DFT results

| crystal | space group | case | method | remark | result |
|---|---|---|---|---|---|
| rhombohedral Cr₂Ta₂O₁₁(0001) slab | R3̄m | spin polarisation off | DFT-r2SCAN | - | surface energy 0.08 J/m² |
| monoclinic lanthanum borate | - | Zr on the La site | r²SCAN with HSE06 band edges | further charges may be stable | emission width at 300 K (hole capture at charge 0) 0.74 eV |
| β-gallium selenide | P6₃/mmc | p-type carriers | PBEsol on HSE06 bands + spin-orbit coupling | - | highest phonon energy 38 meV |
| orthorhombic C₄H₁₄F₅N₂Sc | Ibam | - | r²SCAN+rVV10 | - | bulk over shear modulus 2.43; longitudinal sound speed 5.43 km/s; transverse sound speed 2.80 km/s; mean sound speed 3.14 km/s; Debye temperature 464 K; minimum lattice thermal conductivity 1.5 W/(m K) |
| tetragonal MgIn₂GeN₄ | I4̄2m | - | DFT-r2SCAN | - | formation energy -0.37 eV per atom |
| tetragonal YAg₄Zn₂ | I4/mmm | - | DFT-r2SCAN | - | elastic constant (C11) 118 GPa; elastic constant (C12) 101 GPa; elastic constant (C13) 62.0 GPa; elastic constant (C33) 173 GPa; elastic constant (C44) 19.0 GPa; elastic constant (C66) 28.5 GPa |
| orthorhombic Ba₂Ag₃Ga₅ | Ibam | - | DFT-r2SCAN | - | mean Bader basin volume (Ba) 26.5 Å³; mean Bader basin volume (Ag) 24.1 Å³; mean Bader basin volume (Ga) 21.2 Å³ |
| a-SiB₀.₇₀₇N₀.₇₃₂ (2.800 g/cc) | - | - | r²SCAN+rVV10 | a learned potential made the glass | pressure 4.9 GPa |